Computed values

A15 AuNb₃ by SCAN → spin moment of Nb 0.13 μB